{"formula": "Ca3PdAu3", "sg": "C2/m", "xc": "r²SCAN", "mean Bader charge (Ca) [e]": 1.41, "mean Bader charge (Pd) [e]": -0.77, "mean Bader charge (Au) [e]": -1.16}
{"formula": "Rh5Ga2Al", "sg": "Pbam, no. 55", "xc": "r²SCAN", "mean Bader charge (Rh) [e]": -0.69, "mean Bader charge (Ga) [e]": 0.68, "mean Bader charge (Al) [e]": 2.09}
{"formula": "IrZnSn4", "sg": "C2/m, no. 12", "xc": "r²SCAN", "mean Bader charge (Ir) [e]": -1.23, "mean Bader charge (Zn) [e]": 0.26, "mean Bader charge (Sn) [e]": 0.24}
{"formula": "Fe3Rh4", "sg": "I4/mmm, no. 139", "xc": "r²SCAN", "mean Bader charge (Fe) [e]": 0.51, "mean Bader charge (Rh) [e]": -0.38}
{"formula": "CsAlTiO4", "sg": "Imm2, no. 44", "xc": "r²SCAN", "mean Bader charge (Cs) [e]": 0.88, "mean Bader charge (Al) [e]": 2.57, "mean Bader charge (Ti) [e]": 2.26, "mean Bader charge (O) [e]": -1.43}
{"formula": "BiAlO3", "sg": "Pmc21, no. 26", "xc": "r²SCAN", "mean Bader charge (Bi) [e]": 1.94, "mean Bader charge (Al) [e]": 2.59, "mean Bader charge (O) [e]": -1.51}
{"formula": "KSrB5O9", "sg": "P21/c, no. 14", "xc": "r²SCAN", "mean Bader charge (K) [e]": 0.87, "mean Bader charge (Sr) [e]": 1.70, "mean Bader charge (B) [e]": 2.43, "mean Bader charge (O) [e]": -1.63}
{"formula": "Y6Te3Se2", "sg": "R-3m, no. 166", "xc": "r²SCAN+rVV10", "mean Bader charge (Y) [e]": 1.37, "mean Bader charge (Te) [e]": -1.57, "mean Bader charge (Se) [e]": -1.75}
{"formula": "Ca2YCu9", "sg": "R-3m", "xc": "r²SCAN", "mean Bader charge (Ca) [e]": 1.29, "mean Bader charge (Y) [e]": 1.72, "mean Bader charge (Cu) [e]": -0.48}
{"formula": "La4MgFe", "sg": "Immm", "xc": "r²SCAN", "mean Bader charge (La) [e]": 0.53, "mean Bader charge (Mg) [e]": -0.84, "mean Bader charge (Fe) [e]": -1.28}
{"formula": "ordered In0.75Ga0.25", "sg": "Imm2, no. 44", "xc": "r²SCAN", "mean Bader charge (In) [e]": 0.05, "mean Bader charge (Ga) [e]": -0.16}
{"formula": "TmMo2SbO9", "sg": "C2/c, no. 15", "xc": "r²SCAN", "mean Bader charge (Tm) [e]": 2.34, "mean Bader charge (Mo) [e]": 2.75, "mean Bader charge (Sb) [e]": 2.02, "mean Bader charge (O) [e]": -1.10}
{"formula": "RbC3O3N7", "sg": "Pca21", "xc": "r²SCAN", "mean Bader charge (Rb) [e]": 0.91, "mean Bader charge (C) [e]": 0.89, "mean Bader charge (O) [e]": -0.41, "mean Bader charge (N) [e]": -0.33}
{"formula": "RbAmW2O8", "sg": "C2/c, no. 15", "xc": "r²SCAN", "mean Bader charge (Rb) [e]": 0.88, "mean Bader charge (Am) [e]": 2.23, "mean Bader charge (W) [e]": 3.07, "mean Bader charge (O) [e]": -1.16}
{"formula": "Y4Sc3S8", "sg": "C2/m", "xc": "r²SCAN", "mean Bader charge (Y) [e]": 1.83, "mean Bader charge (Sc) [e]": 1.67, "mean Bader charge (S) [e]": -1.54}
{"formula": "Sr3Ga2", "sg": "C2/c", "xc": "r²SCAN", "mean Bader charge (Sr) [e]": 1.20, "mean Bader charge (Ga) [e]": -1.80}